CaNbGe₃ (No. 194) by r2SCAN -> interband ε2 averaged over 800–2500 nm 25
RhIr₅Al₆ (No. 65) by r2SCAN -> interband ε2 averaged over 800–2500 nm 25
Sc₃ZrSn₂N₂ (No. 156) by r2SCAN -> interband ε2 averaged over 800–2500 nm 32
La₃CuAl₃Ge₂ (No. 189) by r2SCAN -> interband ε2 averaged over 800–2500 nm 28
CrFe₂B₄ (No. 71) by r2SCAN -> interband ε2 averaged over 800–2500 nm 35